Task: estimate the DFT (r2SCAN) result for LaNbRu (space group P4/nmm).
Answer: permittivity at 633 nm (ε1) 5.4 and permittivity at 633 nm (ε2) 24